[DFT (r2SCAN)] Ce2HfZrN4 in P2/m: unit cell volume = 109.2 Å³, number of formula units Z = 1, volume per atom = 13.65 Å³
[RPBE] Pt2MnGa in Fm-3m: cell volume = 246.8 Å³, number of formula units Z = 4
[SevenNet-0+D3(BJ) (machine-learned potential)] MgZnHf2N4 in C2: unit cell volume (16 atoms) = 221.3 Å³
[r2SCAN+D3(BJ)] CdPbSeTe in P3m1: unit cell volume = 270.6 Å³, number of atoms in the cell = 8, volume per atom = 33.82 Å³
[r2SCANh] Hg2GeSe4 in I-4: cell volume V = 378.8 Å³, number of atoms in the cell = 14
[DFT (PBEsol)] Mo3Fe3Sn2 in R-3m: cell volume (hexagonal axes, Z = 3) = 350.6 Å³, volume per atom = 14.61 Å³
[GAM] CaIrAlO6 in P-31c: unit cell volume (18 atoms) = 224.7 Å³, volume per atom = 12.49 Å³
[DFT (PBEsol)] GaAs (gallium arsenide) in P6_3/mmc: conventional cell volume (4 atoms) = 75.90 Å³, volume per atom = 18.98 Å³
[DFT (PBEsol)] zircon-type scandium vanadate: cell volume = 278.7 Å³, number of formula units Z = 4
[r2SCAN+U] AgMn7O12 in Im-3: unit-cell volume = 396.8 Å³, number of atoms in the cell = 40, volume per atom = 9.920 Å³
[DFT (r2SCAN)] A15 niobium-germanium: unit cell volume (8 atoms) = 136.1 Å³
[DFT-LDA] ZrTe2 (zirconium ditelluride) in P6_3mc: unit cell volume = 170.5 Å³, number of formula units Z = 2
[PET-OMAD-S (machine-learned potential)] Hf3SnO8 in P-4m2: volume of the unit cell (12 atoms) = 132.6 Å³
[PET-MAD-S 1.6 (machine-learned potential)] LaIrAg in Imma: cell volume V = 245.3 Å³, number of atoms in the cell = 12
[DFT (r2SCAN)] Sr4ZnO5 in P-1: cell volume V = 320.8 Å³, number of atoms in the cell = 20
[HISS] HfNi in P4/nmm: unit cell volume (Z = 2) = 65.15 Å³, volume per atom = 16.29 Å³
[DFT (PBEsol)] VNi5 in Cmmm: conventional cell volume = 127.5 Å³, number of atoms in the cell = 12, volume per atom = 10.62 Å³
[PET-MAD-S 1.6 (machine-learned potential)] K2RbBiCl6 in Fm-3m: unit cell volume (40 atoms) = 1513 Å³
[rev-vdW-DF2] As2Se3 (arsenic triselenide) in C2/m: cell volume V = 479.9 Å³, number of formula units Z = 4
[DFT (r2SCAN)] RbUO3Cl in P2_1/m: unit cell volume (12 atoms) = 254.9 Å³
[DFT-LDA] Ca2PdPt5Al4 in Cmmm: volume of the conventional unit cell (Z = 2) = 409.9 Å³
[BEEF-vdW] GaAlWO6 in P-31c: unit cell volume (18 atoms) = 185.8 Å³, volume per atom = 10.32 Å³
[r2SCAN+rVV10] PbHg2Sn2S5 in I4/mmm (remark: doubtful: the cell's symmetry or starting geometry may have kept it from a lower structure): cell volume = 463.6 Å³, number of formula units Z = 2
[r2SCAN+rVV10] HgCr2S4 in Fd-3m: unit cell volume = 1078 Å³, number of atoms in the cell = 56